CdMg$_{4}$O$_{5}$ (I$\bar{4}$m2), applied [001]–[100] shear of +6.75% by HSE06+BSE => binding energy of the lowest Q = 0 exciton 0.778 eV, first bright exciton energy E$_{X}$ 2.539 eV
KHO (Cmc21) by G0W0+BSE => binding energy of the lowest Q = 0 exciton 1.027 eV, RI at 589 nm (incl. excitons) 1.589; vs expt.: KHO (orthorhombic): refractive index = 1.497 (at 589 nm, greatest principal value)
LiNbO3-type magnesium titanium trioxide (R3c), +2.25% axial strain along [1$\bar{1}$00] at fixed cross-section by HSE06+BSE => binding energy of the lowest Q = 0 exciton 0.924 eV, first bright exciton energy E$_{X}$ 4.452 eV, RI at 589 nm (incl. excitons) 2.287; vs expt.: unstrained MgTiO3 (geikielite (hexagonal), R-3): refractive index = 2.19 (mean index)
silicon tetrahydride (I$\bar{4}$3m), under biaxial strain of -2.4% in the (111) plane, other dimensions fixed by HSE06+BSE => binding energy of the lowest Q = 0 exciton 1.839 eV, first bright exciton energy E$_{X}$ 6.391 eV, RI at 589 nm (incl. excitons) 1.750
PO2 (P21/c) by HSE06+BSE => binding energy of the lowest Q = 0 exciton 1.431 eV, first bright exciton energy E$_{X}$ 4.867 eV, RI at 589 nm (incl. excitons) 1.859
CsKBr$_{2}$ (R$\bar{3}$m), at 3 GPa by HSE06+BSE => binding energy of the lowest Q = 0 exciton 0.690 eV, first bright exciton energy E$_{X}$ 5.163 eV, RI at 589 nm (incl. excitons) 1.850
RbY$_{2}$InS$_{4}$ (P$\bar{6}$m2) by HSE06+BSE => binding energy of the lowest Q = 0 exciton 0.408 eV, first bright exciton energy E$_{X}$ 2.664 eV, RI at 589 nm (incl. excitons) 2.825
NaSr$_{4}$B$_{3}$N$_{6}$ (Im$\bar{3}$m) by HSE06+BSE => binding energy of the lowest Q = 0 exciton 0.663 eV, RI at 589 nm (incl. excitons) 2.113
K$_{4}$AuICl$_{2}$ (P2/m) by HSE06+BSE => binding energy of the lowest Q = 0 exciton 1.274 eV, first bright exciton energy E$_{X}$ 2.411 eV
CS2 (R-3m) by HSE06+BSE => binding energy of the lowest Q = 0 exciton 3.069 eV, first bright exciton energy E$_{X}$ 3.295 eV
LuSbI$_{6}$ (C2) by HSE06+BSE (remark: doubtful) => binding energy of the lowest Q = 0 exciton 0.505 eV, first bright exciton energy E$_{X}$ 2.740 eV, RI at 589 nm (incl. excitons) 2.767
LaNbO4 (I41/a), +3% uniaxial strain along [001] by G0W0+BSE (remark: doubtful) => binding energy of the lowest Q = 0 exciton 0.959 eV, first bright exciton energy E$_{X}$ 5.859 eV, RI at 589 nm (incl. excitons) 2.086; vs expt.: unstrained LaNbO4 (fergusonite, C2/c): refractive index = 2.094 (single crystal, middle principal value)
lanthanum orthotantalate (I4$_{1}$/amd) by HSE06+BSE (remark: doubtful) => binding energy of the lowest Q = 0 exciton 0.852 eV, RI at 589 nm (incl. excitons) 2.000
Ba2CdF6 (I4/mmm), on the lattice of Ba2CoF6 by HSE06+BSE => binding energy of the lowest Q = 0 exciton 1.105 eV, first bright exciton energy E$_{X}$ 6.494 eV, RI at 589 nm (incl. excitons) 1.639
TlO$_{3}$Br (R3m) by HSE06+BSE => binding energy of the lowest Q = 0 exciton 0.962 eV, first bright exciton energy E$_{X}$ 4.370 eV, RI at 589 nm (incl. excitons) 2.146
HCl (I4mm), at 1.5 GPa by HSE06+BSE => binding energy of the lowest Q = 0 exciton 1.347 eV, first bright exciton energy E$_{X}$ 5.380 eV, RI at 589 nm (incl. excitons) 1.772
C$_{5}$H$_{5}$FIN (P2$_{1}$/m) by HSE06+BSE => binding energy of the lowest Q = 0 exciton 0.978 eV, first bright exciton energy E$_{X}$ 2.117 eV
Lu$_{2}$B$_{2}$O$_{4}$SeS (Cm) by HSE06+BSE (remark: doubtful) => binding energy of the lowest Q = 0 exciton 0.755 eV, first bright exciton energy E$_{X}$ 3.501 eV, RI at 589 nm (incl. excitons) 2.182
LaHBrI (P$\bar{3}$m1), at the lattice parameters of YHBrI by G0W0+BSE (remark: doubtful) => binding energy of the lowest Q = 0 exciton 0.455 eV, first bright exciton energy E$_{X}$ 4.315 eV, RI at 589 nm (incl. excitons) 2.332
AsPO$_{4}$ (Cmcm) by G0W0+BSE => binding energy of the lowest Q = 0 exciton 1.101 eV, first bright exciton energy E$_{X}$ 5.051 eV, RI at 589 nm (incl. excitons) 1.926
C$_{3}$IN (P2$_{1}$/m) by HSE06+BSE => binding energy of the lowest Q = 0 exciton 1.956 eV
Na$_{3}$H$_{2}$F (P$\bar{3}$m1) by HSE06+BSE => binding energy of the lowest Q = 0 exciton 1.323 eV, first bright exciton energy E$_{X}$ 4.760 eV, RI at 589 nm (incl. excitons) 1.835
K2TlCl3 (Immm) by HSE06+BSE (remark: doubtful: the k-points may have missed a band edge, or a crossing of bands) => binding energy of the lowest Q = 0 exciton 1.206 eV, first bright exciton energy E$_{X}$ 3.721 eV, RI at 589 nm (incl. excitons) 1.996
LaPtSbO$_{6}$ (P$\bar{3}$1c) by HSE06+BSE (remark: doubtful) => binding energy of the lowest Q = 0 exciton 1.744 eV